Calculated properties

Formula	Space group	Method	Result
ordered Ga0.5Al0.5P	P3m1	DFT (PBEsol)	unit-cell volume (8 atoms) 162.3 Å³
tin silicide SnSi3	P-3m1	SG4	cell volume 184.2 Å³; number of formula units Z 2; volume per atom 23.03 Å³